DFT results

Compound, Symmetry, Theory, Result
C8H14O6, P21, r2SCAN+rVV10, mean Bader effective charge QB of C 0.57 e; mean Bader effective charge QB of H 0.17 e; mean Bader effective charge QB of O -1.16 e
Pd3Ag4Au, Immm, r2SCAN meta-GGA, mean Bader effective charge QB of Pd -0.11 e; mean Bader effective charge QB of Ag 0.14 e; mean Bader effective charge QB of Au -0.23 e
In3SI7, P3m1, r2SCAN+rVV10, mean Bader effective charge QB of In 1.26 e; mean Bader effective charge QB of S -0.87 e; mean Bader effective charge QB of I -0.42 e
C8H16HgMnN12S8, I-4, r2SCAN+rVV10, mean Bader effective charge QB of Hg 0.62 e; mean Bader effective charge QB of Mn 1.55 e; mean Bader effective charge QB of C 0.79 e; mean Bader effective charge QB of N -1.37 e; mean Bader effective charge QB of H 0.47 e; mean Bader effective charge QB of S 0.04 e
Zr4Nb3, P21/m, r2SCAN meta-GGA, mean Bader effective charge QB of Zr 0.35 e; mean Bader effective charge QB of Nb -0.46 e
NaLiY2F8, Cmcm, r2SCAN meta-GGA, mean Bader effective charge QB of Na 0.91 e; mean Bader effective charge QB of Li 0.92 e; mean Bader effective charge QB of Y 2.41 e; mean Bader effective charge QB of F -0.83 e
PbZnBP2O9, P-1, r2SCAN meta-GGA, mean Bader effective charge QB of Pb 1.55 e; mean Bader effective charge QB of Zn 1.46 e; mean Bader effective charge QB of B 2.45 e; mean Bader effective charge QB of P 3.88 e; mean Bader effective charge QB of O -1.47 e
Cu9Se8, R3m, r2SCAN meta-GGA, mean Bader effective charge QB of Cu 0.48 e; mean Bader effective charge QB of Se -0.54 e